* MoTeS (space group No. 164): AMSET without the carriers' screening of phonons (r2SCAN's bands fitted to HSE06's, with spin-orbit coupling) AMSET-calculated mobility at 900 K for an electron concentration of 10¹⁹ cm⁻³ 21 cm²/Vs